Calculated properties

Ni3Sn (P63/mmc) by OFR2 => magnetic moment 0.00 μB per formula unit
Ni2Pt3Zn (P4/mmm, tetragonal) by DFT-r2SCAN => magnetic moment 2.56 μB per formula unit
Ra2Pt (P-3m1, trigonal) by r²SCAN+rVV10 => magnetic moment 0.00 μB per formula unit
Hf3Te (P4/nmm, tetragonal) by DFT-r2SCAN => magnetic moment 0.00 μB per formula unit
MnFe2 (Fmmm, orthorhombic) by SCAN (remark: another spin order may be lower) => magnetic moment 5.11 μB per formula unit
HfZr3Co4Pt4In4 (P-43m, cubic) by DFT-PBEsol (remark: another spin order may be lower) => magnetic moment 4.99 μB per formula unit
TiCl3 (P-1) by r²SCAN+rVV10 => magnetic moment 0.50 μB per formula unit
MnFe2Ru (P4/mmm) by DFT-r2SCAN => magnetic moment 2.4 μB per formula unit